Calculated properties

| formula | space group | system | method | result |
|---|---|---|---|---|
| FePSe | P21/c | electrons | HSE06 + spin-orbit coupling | S at carrier concentration 1e+18 cm⁻³ and T = 900 K -240 μV K⁻¹; S at carrier concentration 1e+19 cm⁻³ and T = 900 K -533 μV K⁻¹; S at carrier concentration 1e+20 cm⁻³ and T = 900 K -362 μV K⁻¹; S at carrier concentration 1e+21 cm⁻³ and T = 900 K -180 μV K⁻¹ |
| Sc(OH)2Cl | P21/m, No. 11 | - | r²SCAN+rVV10 | formation energy relative to the convex hull 3 meV per atom; atomization energy per atom 4.87 eV/atom; mass per unit volume 3.06 g/cm³ |
| PtGeTe4 | C2/m, No. 12 | - | r²SCAN+rVV10 | N(EF) 0.35 per eV per atom |
| BaMnGa2Ge | P2/m, No. 10 | In_Ga, substituted fraction x = 1/12 | DFT-r2SCAN | ΔE_sub 0.39 eV |